| formula | symmetry | system | theory | remark | Seebeck coefficient at 900 K (doping 1e+18 per cm³) [μV/K] | Seebeck coefficient at 900 K (doping 1e+19 per cm³) [μV/K] | Seebeck coefficient at 900 K (doping 1e+20 per cm³) [μV/K] | Seebeck coefficient at 900 K (doping 1e+21 per cm³) [μV/K] |
|---|---|---|---|---|---|---|---|---|
| Si2BAs | I-42d | electrons | r2SCAN with spin–orbit coupling | The undoped crystal's own electrons and holes change the coefficient by 10 μV/K or more up to 10¹⁸ per cm³ at 300 K, up to 10¹⁹ at 600 K and up to 10²⁰ at 900 K, and the second set's often at heavier doping and lower temperature too. Those values hang on the gap, and on giving electrons and holes the same relaxation time. r2SCAN usually makes a gap too narrow. HSE06 gives these bands a gap of 0.58 eV | -9 | -67 | -187 | -65 |